formula; space group; system; functional; remark; result; experiment
SSe2Zn3; I-4m2, no. 119; -; PBEsol on HSE06 bands with spin–orbit coupling; -; "mean mobility of electrons over crystal directions at 300 K 598.4 cm²/Vs; basal-plane component of the electron mobility tensor at 300 K 599.7 cm²/Vs; electron mobility μe in the c direction at 300 K 595.8 cm²/Vs; mean electron mobility in the plane of strain at 300 K 599.7 cm²/Vs; electron mobility perpendicular to the strained plane at 300 K 595.8 cm²/Vs; Tr(μh)/3 at T = 300 K 65.66 cm²/Vs"; -
Ca2Mg3Zn; R-3m; -; DFT-r2SCAN; -; enthalpy of formation -0.1 eV per atom; -
Ba3Hf2Se7; I4/mmm; -; r2SCAN+rVV10; -; "slope of ω(P) for the highest-energy phonon 5.3 cm-1/GPa; Grüneisen parameter γi of the highest-wavenumber mode 1.34; lowest mode Grüneisen parameter γi, excluding modes below 50 cm-1 0.8; bulk modulus (K) 58 GPa"; -
trilithium niobate (Li3NbO4); P2/c, no. 13; -; RS-DDH; -; calculated E_gap 6.3 eV; -
ordered Sr0.5Ca0.5YO4; Cm, no. 8; -; DFT-PBEsol; -; enthalpy of formation -2.5 eV per atom; -
AsLaPdRhSb; P4/nmm, no. 129; -4.5% biaxial strain in the (001) plane; DFT-PBEsol; -; mean atomic volume 19 Å3/atom; -
C28H26N4NiO10; P-1, no. 2; -; r2SCAN+rVV10; -; saturation magnetic polarisation Js 0.035 T; -
CaBe2P2; P-3m1; -; DFT-r2SCAN; -; enthalpy of formation -0.9 eV per atom; -
amorphous SiO (atomic ratio Si:O = 33.3:66.7); -; substitutional iridium on the silicon site (IrSi), mean over sites; DFT-HSE06; "this method missed its lab check; a learned potential made the glass; HSE06 spreads holes too much in silica; often inside a band"; "vertical charge transition level above the VBM, charge -1 to -2 8.04 eV; vertical defect level below Ec, charge state -1 to -2 -0.54 eV"; -
As3Sr2Zn2; C2/m, no. 12; neutral zinc vacancy (VZn), site 4i at 0.46 0 0.19, Zn-rich; DFT-r2SCAN; -; "defect formation energy (no ionic relaxation) 1.43 eV; Δμ_tot 0.0 Bohr magnetons"; -
stannite-type copper zinc tin selenide; -; -; DFT-r2SCAN; -; "PDOS(EF) of copper 3d orbitals per eV per atom of Cu 0.007; PDOS(EF) of zinc 3d orbitals per eV per atom of Zn 0.00; PDOS(EF) of tin 5s orbitals per eV per atom of Sn 0.00; PDOS(EF) of tin 5p orbitals per eV per atom of Sn 0.00; PDOS(EF) of selenium 4p orbitals per eV per atom of Se 0.004"; -
O6PtSr3Zn; R-3c, no. 167; substitutional lithium on the zinc site (LiZn); r2SCAN with HSE06 band edges; further charges may be stable; emission FWHM at 300 K for electron capture in charge state 0 0.54 eV; -
CaF6Rb2Zn; Fm-3m, no. 225; neutral fluorine self-interstitial (F(i)), 40-atom cell; MS1; -; "M_tot per cell 1 Bohr magnetons; maximum spin magnetic moment on a single atom 0.489 Bohr magnetons"; -
Ac3CoO6; Cmc21; -; r2SCAN+U; -; mean atomic volume 17 Å3/atom; -
BiGe3La2Rh4; P-4m2, no. 115; -; DFT-r2SCAN; -; D(EF) with spin-orbit interaction 0.47 per eV per atom; -
AlB2-type hafnium diboride; -; -; optB88-vdW; -; K0 252 GPa; "bulk modulus 210 GPa (298 K, derived from measured Young's and shear moduli; common value for TiB2, ZrB2 and HfB2)"